[r2SCAN meta-GGA] AgAu2Cu [I4/mmm]: states at the Fermi level = 0.26 per eV per atom
[r2SCAN meta-GGA] Ta4Fe5Zn [P4/mmm]: states at the Fermi level = 0.51 per eV per atom
[r2SCAN meta-GGA] Cu6NiZn12 [R-3]: states at the Fermi level = 0.28 per eV per atom
[r2SCAN meta-GGA] HoOs2 [P63/mmc]: states at the Fermi level = 1.01 per eV per atom
[r2SCAN meta-GGA] Ga5La4Sc [P4/mmm]: states at the Fermi level = 0.45 per eV per atom
[r2SCAN meta-GGA] AgCuPd2 [R-3m]: states at the Fermi level = 0.47 per eV per atom
[r2SCAN meta-GGA] Al4Ca3Mg2 [C2/m]: states at the Fermi level = 0.33 per eV per atom
[r2SCAN meta-GGA] TaNbW14 [Cmmm]: states at the Fermi level = 0.35 per eV per atom
[r2SCAN meta-GGA] Ag4Pd5Pt [P4/mmm]: states at the Fermi level = 0.57 per eV per atom
[r2SCAN meta-GGA] C2Zr3 [C2/m]: states at the Fermi level = 0.38 per eV per atom
[r2SCAN meta-GGA] Cu4Rh2Sr [I4/mmm]: states at the Fermi level = 0.50 per eV per atom
[r2SCAN meta-GGA] Ge4Mn4Ti3 [Immm]: states at the Fermi level = 0.54 per eV per atom
[r2SCAN meta-GGA] CO5Sc5 [C2/m]: states at the Fermi level = 0.18 per eV per atom
[r2SCAN meta-GGA] Mn3ZnCN [P-3m1]: states at the Fermi level = 0.32 per eV per atom
[r2SCAN meta-GGA] CrMgZr [P4/nmm]: states at the Fermi level = 0.54 per eV per atom
[r2SCAN meta-GGA] AlCoFeIr [F-43m]: states at the Fermi level = 0.15 per eV per atom